Calculated properties

1. Sr3MnTa2O9 (space group P-3m1): PBE+U cell volume V 205.3 Å³, number of atoms in the cell 15, volume per atom 13.69 Å³
2. TaW3 (space group Ama2): DFT-PBE cell volume V (16 atoms) 269.3 Å³
3. MgO4SnZn2 (space group Pmm2): vdW-DF2 cell volume V 121.9 Å³, number of atoms in the cell 8, volume per atom 15.24 Å³
4. cubic Laves phase Al2Tb: DFT-r2SCAN cell volume V 484.6 Å³, number of formula units Z 8
5. AgC2O2 (space group P2_1/c): r2SCAN+rVV10 cell volume V (Z = 4) 236.0 Å³, volume per atom 11.80 Å³
6. Co3FeMnPd3 (space group P4mm): DFT-PBEsol cell volume V 99.93 Å³, number of atoms in the cell 8, volume per atom 12.49 Å³
7. Cu3Sn (space group P6_3/mmc): r2SCAN+SOC cell volume V (8 atoms) 112.5 Å³
8. Ru3Mo (space group Pm-3m): DFT-PBE cell volume V 56.80 Å³, number of atoms in the cell 4
9. O2RbSc (space group P6_3/mmc): DFT-r2SCAN cell volume V (8 atoms) 117.0 Å³, volume per atom 14.62 Å³
10. MoNb3Ta6 (space group P2_1/m): DFT-r2SCAN cell volume V (Z = 2) 355.4 Å³
11. GeTiV (space group P4/nmm): MACE-MPA-0 (machine-learned potential) cell volume V (Z = 2) 89.83 Å³
12. H4ThY (space group P4/mmm): DFT-r2SCAN cell volume V (Z = 1) 76.20 Å³
13. D022 TiAl3 (space group I4/mmm): DFT (LDA) cell volume V 120.0 Å³, number of atoms in the cell 8
14. Hf5Pt3 (space group P-4m2): DFT-PBEsol cell volume V 144.7 Å³, number of formula units Z 1, volume per atom 18.09 Å³
15. Be2K2O3 (space group P2_1/c): DFT-r2SCAN cell volume V 185.4 Å³, number of formula units Z 2
16. Ag2PdPt3S8 (space group P2/m): r2SCAN+rVV10 cell volume V 267.8 Å³, number of atoms in the cell 14
17. LiOs3Si3Ti2 (space group Amm2): DFT-PBEsol cell volume V (18 atoms) 244.8 Å³
18. Hf8ORh2 (space group C2/m): DFT-r2SCAN cell volume V 413.4 Å³, number of formula units Z 2, volume per atom 18.79 Å³
19. InNiZr2 (space group P4/mmm): DFT-HSE06 cell volume V 75.83 Å³, number of atoms in the cell 4, volume per atom 18.96 Å³
20. Bi2CsF7 (space group Cmmm): PET-MAD-S 1.6 (machine-learned potential) cell volume V 393.5 Å³, number of formula units Z 2
21. K4Cu2(O2)(OH)6·10H2O (space group P-1): r2SCAN+rVV10 cell volume V 498.0 Å³, number of atoms in the cell 50
22. Al5AsGaP5 (space group P1): DFT-PBEsol cell volume V 249.4 Å³, number of atoms in the cell 12
23. NSr2 (space group R-3m): vdW-DF-cx cell volume V (hexagonal axes, Z = 3) 257.5 Å³
24. simple cubic Sn: DFT (LDA) cell volume V 27.18 Å³, number of atoms in the cell 1, volume per atom 27.18 Å³